{"compound": "calcium sulfate (CaSO4)", "space_group": "No. 141", "method": "r2SCAN", "magnetic moment per formula unit [μB]": 0.00}